Simulation summary

Within LAK, AgSc₂CSn (P4/mmm, tetragonal) is found to have a cell volume (5 atoms) of 94.27 Å³.

Within r2SCAN, LaY (P4/mmm, tetragonal) is found to have a cell volume of 70.64 Å³, a number of atoms in the cell of 2 and a volume per atom of 35.32 Å³.

Ba₂InSnTe₅ (Cmc2₁, orthorhombic) was studied in r²SCAN+rVV10, where its cell volume equals 1300 Å³, its number of formula units Z equals 4 and its volume per atom equals 36.11 Å³.

LuPaO4 (R-3m) was studied in r2SCAN, where its cell volume (hexagonal axes, 18 atoms) equals 228.1 Å³.

Within r²SCAN+U, Cu2CoO3 (Pmmn) is found to have a cell volume of 121.7 Å³, a number of atoms in the cell of 12 and a volume per atom of 10.14 Å³.

Within SevenNet-0 (machine-learned potential), FePtNi₆ (P4/mmm, tetragonal) is found to have a cell volume of 92.35 Å³ and a number of atoms in the cell of 8.

ZrTaV₆ (Amm2, orthorhombic) was studied in PBEsol, where its cell volume (Z = 2) equals 234.9 Å³.

Within r²SCAN+U, Rb₃Cr(OH)₆ (R3̄c, rhombohedral) is found to have a cell volume (hexagonal axes, 96 atoms) of 1218 Å³.

SrCaAg (C2/m) was studied in r2SCAN, where its cell volume (Z = 4) equals 425.7 Å³.

Li₃Ni₂MoO₆ (C2/m, monoclinic) was studied in r²SCAN+U, where its cell volume (24 atoms) equals 220.1 Å³.

CsYSTe (R3m, rhombohedral) was studied in PBEsol, where its cell volume (hexagonal axes, 12 atoms) equals 389.7 Å³.

Hf₅Sn₃ (P6₃/mcm, hexagonal) was studied in LDA, where its cell volume equals 331.8 Å³ and its number of atoms in the cell equals 16.